Simulation summary

DFT (LDA) run on AgDyS2 (silver dysprosium sulfide) in R-3m (remark: other calculations of this phase find no net moment) finished: total spin moment = 5.0 μB/formula unit
DFT-r2SCAN run on CrIn2Te3S in Pmmn finished: total spin moment = 0.00 μB/formula unit
DFT-r2SCAN run on EuCrPoO6 in P-31c finished: total spin moment = 0.00 μB/formula unit
r2SCAN+rVV10 run on Rb3Bi2Br9 (rubidium bismuth bromide) in P-3m1 finished: total spin moment = 0.00 μB/formula unit
DFT-PBEsol run on Fe2NiPd intermetallic in C2/m (remark: another spin order may be lower) finished: total spin moment = 6.39 μB/formula unit
PBE+U run on NaCr3F10 in Fdd2 (remark: another spin order may be lower) finished: total spin moment = 3.00 μB/formula unit
N12 run on BaCaCo2O5 (barium calcium cobalt oxide) in P4/mmm (remark: another spin order may be lower) finished: total spin moment = 2.49 μB/formula unit
DFT-r2SCAN run on Bi3Ir3O11 in Pn-3 (remark: the magnetic order is undecided) finished: total spin moment = 0.00 μB/formula unit
DFT-r2SCAN run on zinc monoxide in Cmcm finished: total spin moment = 0.00 μB/formula unit
DFT-r2SCAN run on Mn3Mg3B4O12 in R3 (remark: another spin order may be lower) finished: total spin moment = 4.99 μB/formula unit
DFT-r2SCAN run on SnCd2SiAs4 in I-4 finished: total spin moment = 0.00 μB/formula unit
DFT-r2SCAN run on CoNaGeO4 in P2/m finished: total spin moment = 0.00 μB/formula unit